Simulation summary

Formula & Symmetry & Case & Method & Remark & Result \\
\hline
Pt$_2$Pd$_8$Sb & No. 12 & - & DFT-r2SCAN & - & spectral width of the hyperbolic regime 0.00 eV; mean imaginary part of the interband dielectric function from 800 to 2500 nm 63 \\
MgSr$_4$Ba$_4$ & No. 87 & - & DFT-r2SCAN & - & atomization energy per atom 1.87 eV atom⁻¹; mass density 2.99 g/cc \\
SnIrCa & No. 62 & Ir-193 Mossbauer data & DFT-r2SCAN & - & Ir isomer shift relative to Ir metal 0.54 mm/s \\
Ga$_4$Cu$_2$La$_3$ & No. 8 & - & DFT-r2SCAN & metallic, and in good metals electrons carry most of the heat & bulk/shear modulus ratio 1.60; longitudinal speed of sound 3.96 km s⁻¹; shear sound velocity 2.31 km s⁻¹; mean sound velocity v$_m$ 2.57 km s⁻¹; T$_D$ 273 K; minimum lattice thermal conductivity κ$_{min}$ 0.61 W m-1 K-1 \\
Hf$_2$CN$_4$ & No. 164 & N-site vacancy (V$_{\mathrm{N}}$), site 2d at 1/3 2/3 0.61 & DFT-HSE06 & further charges may be stable & (-/3-) CTL above the VBM 3.53 eV; (-/3-) CTL below the CBM 0.02 eV \\
VBaCsSe$_4$ & No. 11 & - & r2SCAN+rVV10 & - & E$_{hull}$ 0.0 meV atom⁻¹; atomization energy per atom 4.18 eV atom⁻¹; mass density 4.64 g/cc \\
In$_2$Tl$_4$Se$_5$ & No. 157 & (10$\bar{1}$3) face & r2SCAN+rVV10 & - & E$_{surf}$ 0.42 J m⁻² \\
Rh$_4$YSr$_2$Sb$_3$ & No. 115 & - & DFT-r2SCAN & - & unit-cell parameter a 4.456 angstrom; c-axis lattice parameter 11.32 angstrom \\
Pd$_3$ZrLa$_2$Ge$_4$ & No. 115 & - & DFT-HSE06 & - & calculated band gap E$_g$ 0.00 eV \\
Na6Fe3(PO4)4 & I-43d & - & HSE06, on the structure from r2SCAN+U & - & high-frequency dielectric constant ε$_∞$ 2.43 \\
Al$_5$PtRh$_4$ & No. 123 & - & DFT-r2SCAN & metallic, and in good metals electrons carry most of the heat & bulk/shear modulus ratio 3.44; longitudinal speed of sound 5.69 km s⁻¹; shear sound velocity 2.60 km s⁻¹; mean sound velocity v$_m$ 2.93 km s⁻¹; T$_D$ 367 K; minimum lattice thermal conductivity κ$_{min}$ 1.1 W m-1 K-1 \\
AuAlS2 & P2/c & +0.75% uniaxial strain along [001] & DFT-PBEsol & - & minimum optical phonon frequency ω$_{min}$ at the Γ point (imaginary modes negative) 47.17 cm^-1 \\
InGaZnO4 & P2/m & Mg on Zn's site next to a vacancy of In, an ordered alloy & DFT-r2SCAN & the host may rearrange around Mg_Zn–v_In(0); Mg_Zn–v_In(-2) can rearrange into a lower defect; Mg_Zn–v_In can rearrange into a lower defect & (0/2-) CTL above the VBM 0.17 eV \\
Nb$_3$HfO$_6$ & No. 148 & at 600 K & DFT-r2SCAN & - & median mean free path of heat carriers 60 nm; median phonon group velocity (heat-carrying modes) 3.3 km s⁻¹; κ-weighted median phonon relaxation time 16 ps \\
BiInAu$_2$ & No. 59 & - & DFT-r2SCAN & - & σ$_{abs}$/V for a small spherical nanoparticle in water at λ = 400–700 nm 15 μm²/μm³; σ$_{abs}$/V for a small spherical nanoparticle in water at λ = 700–1350 nm 2.5 μm²/μm³ \\
C$_{13}$H$_{11}$NO$_3$S & No. 2 & - & r2SCAN+rVV10 & - & mean Bader basin volume V$_{Bader}$ of C 10.6 Å^3; mean Bader basin volume V$_{Bader}$ of H 6.3 Å^3; mean Bader basin volume V$_{Bader}$ of O 14.8 Å^3; mean Bader basin volume V$_{Bader}$ of N 6.9 Å^3; mean Bader basin volume V$_{Bader}$ of S 23.0 Å^3 \\